Computed values

We ran r²SCAN+D3(BJ) on Hf1 S1 Se2 Te1 Ti1 (Pm, No. 6) (+6.75% [001]/[010] shear strain) and found that its shear stress is 2.916 GPa.